Within r2SCAN, YIr2Si2 (space group P4/nmm) is found to have a crystallographic density Dx of 10.61 g cm⁻³, a ΔE vs. competing phases of 29 meV/atom, an atomization energy per atom of 6.68 eV per atom and a D(EF) of 0.42 per eV per atom.